DFT results

* NaLi2CuF6 (R3): r2SCAN meta-GGA energy above the ground-state hull 13 meV per atom, atomisation energy per atom 3.91 eV per atom, mass per unit volume 3.37 g/cm3
* tetragonal Tl₂AsCl₅ (I4mm): r2SCAN+rVV10 E_f -1.04 eV per atom
* triclinic Ag₁₀Si₃S₁₁ (P-1), F incorporated on the S sublattice, site 2i at 0.28 0.16 0.61: r2SCAN with HSE06 band edges zero-phonon energy for hole capture at a centre of charge -1 1.35 eV, Franck-Condon shift dFC for capture of a hole by a center of charge -1 0.46 eV, mean energy of the phonons coupled to hole capture by a centre of charge -1 20 meV, ΔEb (classical, nonradiative hole capture, q = -1) 0.43 eV, PL band maximum ħω_max for radiative capture of a VBM hole in charge state -1 0.89 eV, emission FWHM at 300 K for hole capture in charge state -1 0.37 eV
* orthorhombic Hf₂N₂Se (Immm): r2SCAN meta-GGA energy above the ground-state hull 34 meV per atom, atomisation energy per atom 6.83 eV per atom, mass per unit volume 8.82 g/cm3, formation energy with SOC -1.857 eV per atom
* tetragonal La₂Au₄ZnSi₃ (P-4m2): r2SCAN meta-GGA n(Zn 3d) per atom summed over filled states 10, band center ε_3d − EF of occupied Zn states -7.61 eV, n(Si 3p) per atom summed over filled states 3.1, band center ε_3p − EF of occupied Si states -3.51 eV
* monoclinic Sn₄Si₇C (Pm): DFT (PBEsol) E_f 0.31 eV per atom
* rhombohedral MgAl₂TiO₆ (R3), vacant O site, site 9b at 0.06 0.7 0.28: DD-RSH-CAM (remark: further charges may be stable) trap level Et − Ev (2+/+) 4.45 eV, trap depth Ec − Et (2+/+) 2.61 eV, trap level Et − Ev (+/0) 5.04 eV, donor ionization energy (+/0) 2.01 eV
* CaCu2Si2 (I4/mmm), (103) surface: r2SCAN meta-GGA hydrogen adsorption energy calculated with the r²SCAN functional -0.54 eV, r²SCAN adsorption energy of CH₃ 0.04 eV, ΔE(H*) − ΔE(CH₃*) computed with r2SCAN -0.58 eV
* trigonal ZrNbMn₃Al (P-3m1): r2SCAN meta-GGA net magnetic moment μ 0.00 μB/atom
* trigonal BiMn₂O₆ (P-31m): HSE06 hybrid DFT theoretical minimum vertical gap between the valence and conduction bands 1.53 eV, theoretical band gap including spin-orbit coupling 0.94 eV
* orthorhombic K₃LuSi₃O₉ (Pmn2₁): r2SCAN meta-GGA n(K 3p) per atom summed over filled states 6.0, centre of gravity of the occupied K 3p states with respect to the top of the valence band -11.88 eV, n(Lu 5d) per atom summed over filled states 1.2, centre of gravity of the occupied Lu 5d states with respect to the top of the valence band -2.49 eV, n(Lu 4f) per atom summed over filled states 14, centre of gravity of the occupied Lu 4f states with respect to the top of the valence band -0.88 eV
* trigonal Nb₃W₂Mo₄ (P-3m1): r2SCAN meta-GGA volume per atom 16.4 Å³ per atom